DFT results

r2SCAN+rVV10 run on KI [P63/mmc] finished: mass density = 2.56 g/cm3, cohesive energy (E_coh) = 2.79 eV/atom [expt.: KI (Fm-3m): cohesive energy = 125.1 kcal/mol; KI (cubic, Fm-3m): density = 3.13 g/cm³ (specific gravity)]
DFT-r2SCAN run on Ti4Ir5Al [P4/mmm, #123] finished: absorptive part of the interband relative permittivity at 3 eV = 22, absorptive part of the interband relative permittivity at 5 eV = 14